First-principles data

Crystal  Symmetry  Theory  Result
rhombohedral La3AlO6  R-3  SevenNet-0 (machine-learned potential)  unit cell volume (hexagonal axes, Z = 6) 930.5 Å³; volume per atom 15.51 Å³
Zn2SSe  P-4m2  PBE+D3(BJ)  cell volume 84.63 Å³; number of formula units Z 1